Formula & Symmetry & Theory & Result \\
\hline
SrHfPd2 & P4/mmm & r2SCAN & states at Fermi level with spin-orbit coupling 0.54 per eV per atom \\
Pd2AsTe & P21/c, No. 14 & r2SCAN & states at Fermi level with spin-orbit coupling 0.48 per eV per atom \\
VTe4 & P4/nbm, No. 125 & r²SCAN+rVV10 & states at Fermi level with spin-orbit coupling 0.20 per eV per atom \\
IrIn6Sb2 & P-62m, No. 189 & r²SCAN+rVV10 & states at Fermi level with spin-orbit coupling 0.35 per eV per atom \\
ordered ScHf0.75Ti0.25N2 & R-3m, No. 166 & r2SCAN & states at Fermi level with spin-orbit coupling 0.26 per eV per atom; cohesive energy with spin-orbit coupling 6.91 eV/atom \\
Hf2NiSi2 & P4/mbm, No. 127 & r2SCAN & states at Fermi level with spin-orbit coupling 0.36 per eV per atom; cohesive energy with spin-orbit coupling 5.97 eV/atom \\
CaPdAuBi & F-43m & r2SCAN & states at Fermi level with spin-orbit coupling 0.25 per eV per atom \\
TaPt3Zn2 & P4/mmm, No. 123 & r2SCAN & states at Fermi level with spin-orbit coupling 0.35 per eV per atom; cohesive energy with spin-orbit coupling 4.96 eV/atom \\